Ga2AlTe3 (space group C2/m) | HSE | HSE06 band gap of the free-standing monolayer 2.24 eV